Simulation summary

HSE06+D3 run on magnesium aluminum selenide (MgAl₂Se₄) [R3̄m] finished: total magnetic moment = 0.00 μB per formula unit
r²SCAN run on BaAl₂As₂O₇ [R32] finished: total magnetic moment = 0.00 μB per formula unit